First-principles data

Within DFT-r2SCAN, Zr₀.₇₈Nb₀.₂₂ glass (remark: a learned potential made the glass; not converged) is found to have a thermoelectric power at 300 K of 2.9 μV K⁻¹. Zr₀.₇Si₀.₁₆Ta₀.₁₄ glass was studied in DFT-r2SCAN (remark: a learned potential made the glass; not converged), where its thermoelectric power at 300 K equals 1.0 μV K⁻¹.